Calculated properties

r2SCAN gives Dy5Au2Bi in I4/mcm a reflectance (450 nm) of 38 %, a reflectance (550 nm) of 45 %, a reflectance (633 nm) of 50 % and a reflectance (650 nm) of 51 %. r2SCAN predicts that YScAu2 in P4/mmm has a reflectance (450 nm) of 28 %, a reflectance (550 nm) of 39 %, a reflectance (633 nm) of 52 % and a reflectance (650 nm) of 53 %. r2SCAN gives MnFe in #51 a reflectance (450 nm) of 53 %, a reflectance (550 nm) of 55 %, a reflectance (633 nm) of 54 % and a reflectance (650 nm) of 53 %. r2SCAN predicts that NiPdCu4 in #123 has a reflectance (450 nm) of 59 %, a reflectance (550 nm) of 64 %, a reflectance (633 nm) of 66 % and a reflectance (650 nm) of 67 %. r2SCAN predicts that LaNiAu in #12 has a reflectance (450 nm) of 51 %, a reflectance (550 nm) of 55 %, a reflectance (633 nm) of 55 % and a reflectance (650 nm) of 55 %. r2SCAN predicts that AgZn4Ga3 in #12 has a reflectance (450 nm) of 80 %, a reflectance (550 nm) of 79 %, a reflectance (633 nm) of 81 % and a reflectance (650 nm) of 81 %. r2SCAN+rVV10 gives Cr3Se4 in P-3m1 a reflectance (450 nm) of 32 %, a reflectance (550 nm) of 28 %, a reflectance (633 nm) of 29 % and a reflectance (650 nm) of 31 %. r2SCAN gives Hf4AlAsN2 in #187 a reflectance (450 nm) of 56 %, a reflectance (550 nm) of 52 %, a reflectance (633 nm) of 51 % and a reflectance (650 nm) of 52 %. r2SCAN predicts that TmPdSn in #62 has a reflectance (450 nm) of 38 %, a reflectance (550 nm) of 46 %, a reflectance (633 nm) of 52 % and a reflectance (650 nm) of 52 %. r2SCAN gives Sr2Pd2Ge in #15 a reflectance (450 nm) of 46 %, a reflectance (550 nm) of 54 %, a reflectance (633 nm) of 56 % and a reflectance (650 nm) of 56 %. r2SCAN predicts that Rh4Ir5Pt in #12 has a reflectance (450 nm) of 76 %, a reflectance (550 nm) of 78 %, a reflectance (633 nm) of 78 % and a reflectance (650 nm) of 79 %. r2SCAN predicts that LaPd2Si in Pnma has a reflectance (450 nm) of 44 %, a reflectance (550 nm) of 50 %, a reflectance (633 nm) of 53 % and a reflectance (650 nm) of 54 %. r2SCAN+rVV10 predicts that KPd2Sb2 in #12 has a reflectance (450 nm) of 43 %, a reflectance (550 nm) of 53 %, a reflectance (633 nm) of 52 % and a reflectance (650 nm) of 51 %. r2SCAN predicts that NbNi2Ir in #63 has a reflectance (450 nm) of 64 %, a reflectance (550 nm) of 61 %, a reflectance (633 nm) of 63 % and a reflectance (650 nm) of 63 %. r2SCAN gives LaPd7As2 in #139 a reflectance (450 nm) of 49 %, a reflectance (550 nm) of 49 %, a reflectance (633 nm) of 45 % and a reflectance (650 nm) of 45 %. r2SCAN predicts that Y3Pt4In7 in #12 has a reflectance (450 nm) of 50 %, a reflectance (550 nm) of 59 %, a reflectance (633 nm) of 64 % and a reflectance (650 nm) of 64 %.